α-Pt<sub>2</sub>Si(101) grown on tetragonal TeO<sub>2</sub>(100) | r2SCAN+rVV10 (remark: this method failed a lab check: work of separation) | work of interfacial separation: 0.512 J/m^2
Al5C3N in P63mc | r2SCAN (remark: signs depend on the cell's orientation) | electro-optic coefficient r<sub>33</sub>: -0.92 pm/V | electro-optic coefficient r<sub>13</sub>: -0.64 pm/V | electro-optic coefficient r<sub>51</sub>: -0.43 pm/V
Sc8GeP3Se4 in R-3m | r2SCAN | unscreened plasma frequency: 3.99 eV | √⟨v_F²⟩: 5.88 ×10⁵ m/s | ρ<sub>0</sub> × λ: 18.9 ×10⁻¹⁶ Ω m² | lowest Drude plasma frequency: 3.40 eV | highest plasma frequency ω<sub>p</sub> in any direction: 4.25 eV | ρ × λ (best axis): 16.9 ×10⁻¹⁶ Ω m²
triclinic Ag<sub>3</sub>Zn<sub>3</sub>Ga in P-1, #2 | r2SCAN | zz component of the Ga electric-field-gradient tensor in its principal axis system: -4.75 ×10²¹ V/m² | electric field gradient asymmetry η at the gallium nucleus: 0.97 | Ga quadrupolar coupling magnitude: 19.6 MHz | highest Ga NQR frequency: 11.2 MHz
RbCO in I4/mmm | r2SCAN | basal-plane hole effective mass: 2.9 m_e | m<sub>h</sub>* along c: 4.8 m_e
rhombohedral Cs<sub>2</sub>LiRh<sub>3</sub>F<sub>12</sub> in R-3m, #166 | r2SCAN | basal-plane hole effective mass: 8.2 m_e | m<sub>h</sub>* along c: 45 m_e
hexagonal MoNiP in P-62m, #189 | r2SCAN | superconducting gap parameter Δ: 1.4 meV | relative width of the superconducting gap distribution: 22 % | London penetration depth λ<sub>L</sub>: 98 nm | SC coherence length (ξ): 15 nm | electronic specific heat coefficient γ including electron-phonon enhancement: 12 mJ/(K² mol of formula units) | spin-summed density of states at the Fermi energy: 0.96 per eV per atom
orthorhombic Li<sub>4</sub>AgCrCl<sub>8</sub> in Cmmm, #65 | r2SCAN+U | Ag 4d orbital occupancy per atom: 9.9 | VBM-referenced center of mass of the occupied Ag 4d partial DOS: -1.73 eV | Cr 3d orbital occupancy per atom: 4.5 | VBM-referenced center of mass of the occupied Cr 3d partial DOS: -3.12 eV | Cl 3p orbital occupancy per atom: 5.6 | VBM-referenced center of mass of the occupied Cl 3p partial DOS: -2.98 eV
orthorhombic La<sub>2</sub>Mg<sub>4</sub>RuAg in Amm2, #38 | r2SCAN | T<sub>c</sub> (μ* = 0.10): 1.1 K | T<sub>c</sub> (μ* = 0.16): 0.30 K
orthorhombic NaNpO<sub>2</sub>(OH)<sub>2</sub> in P2<sub>1</sub>2<sub>1</sub>2<sub>1</sub>, #19 | r2SCAN+U | Np spin moment magnitude (with SOC): 1.51 μ_B | total m<sub>s</sub> (with SOC): 1.87 μB per formula unit
tetragonal ZrRh<sub>5</sub>P in P4/mmm, #123 | r2SCAN | average interband ε₂ between 800 and 2500 nm: 40
CaMgS2 in P4/mmm | PET-MAD-S 1.6 (machine-learned potential) (remark: without LO-TO splitting) | highest optical phonon frequency at Γ: 325 1/cm
URu4B4 in I41/acd | r2SCAN | heat of formation: -0.49 eV per atom
PrAgPb in P63mc, (10-12) surface, ending in half a plane of Ag over Pb | r2SCAN | work function Φ: 3.83 eV
rhombohedral Ga<sub>2</sub>Al<sub>5</sub> in R-3m, #166 | r2SCAN | unscreened plasma frequency: 12.29 eV | √⟨v_F²⟩: 15.8 ×10⁵ m/s | ρ<sub>0</sub> × λ: 5.32 ×10⁻¹⁶ Ω m² | lowest Drude plasma frequency: 12.18 eV | highest plasma frequency ω<sub>p</sub> in any direction: 12.49 eV | ρ × λ (best axis): 5.17 ×10⁻¹⁶ Ω m²
tetragonal Ti<sub>2</sub>AlB<sub>2</sub> in P4/mbm, #127 | r2SCAN | L* value: 77 | a* coordinate in CIELAB color space: 1 | color parameter b*: -1 | metric chroma C*<sub>ab</sub>: 1